{"compound": "SrMn₂(P₂O₇)₂", "space_group": "P1̄", "system": "T/K = 600", "method": "r²SCAN+U", "frequency ω at which the normalized cumulative κL of 100 nm grains reaches 50% [cm⁻¹]": 84, "frequency ω at which the normalized cumulative κL of 100 nm grains reaches 90% [cm⁻¹]": 480}